Computed values

crystal, space group, theory, result
MnCoSb, P4/nmm, DFT (r2SCAN), magnetic moment at the Mn site 3.81 Bohr magnetons; magnetic moment at the Co site 1.25 Bohr magnetons; magnetic moment at the Sb site -0.04 Bohr magnetons
Ba4Sr3Mg, P4/mmm, DFT (r2SCAN), magnetic moment at the Mg site 0.12 Bohr magnetons
Y4Fe3IrSi4, #115, DFT (r2SCAN), magnetic moment at the Ir site 0.04 Bohr magnetons
Na4Mn3NbS8, #166, DFT (r2SCAN), magnetic moment at the Mn site 4.11 Bohr magnetons; magnetic moment at the Nb site 0.40 Bohr magnetons
RbReCl6, C2/c, r2SCAN+rVV10, magnetic moment at the Re site 1.25 Bohr magnetons
MnV2Te4, Fd-3m, r2SCAN+rVV10, magnetic moment at the Mn site 4.18 Bohr magnetons; magnetic moment at the V site 2.32 Bohr magnetons; magnetic moment at the Te site -0.14 Bohr magnetons
SrLaBi, #129, r2SCAN+rVV10, magnetic moment at the Sr site 0.04 Bohr magnetons; magnetic moment at the La site -0.10 Bohr magnetons
AcNpN2F, #129, DFT (r2SCAN), magnetic moment at the Np site 2.41 Bohr magnetons
TlVHCl6, #1, r2SCAN+U+rVV10, magnetic moment at the V site 0.93 Bohr magnetons
Eu4AsSe3, #139, r2SCAN+rVV10, magnetic moment at the As site -0.16 Bohr magnetons
Fe3Co2Pt3, #71, DFT (r2SCAN), magnetic moment at the Co site 1.98 Bohr magnetons
KGdP2O7·2H2O, #14, DFT (r2SCAN), magnetic moment at the Gd site 6.87 Bohr magnetons
BaAu2SbSe4, #23, r2SCAN+rVV10, magnetic moment at the Sb site 0.07 Bohr magnetons; magnetic moment at the Se site 0.11 Bohr magnetons
CaCu3Cr2Sb2O12, #201, r2SCAN+U, magnetic moment at the Cu site -0.68 Bohr magnetons; magnetic moment at the Cr site 2.41 Bohr magnetons; magnetic moment at the O site -0.06 Bohr magnetons
Li4Y3US8, #166, DFT (r2SCAN), magnetic moment at the U site 2.46 Bohr magnetons
KScPuBr6, P-31c, r2SCAN+rVV10, magnetic moment at the Sc site 0.22 Bohr magnetons; magnetic moment at the Pu site 5.34 Bohr magnetons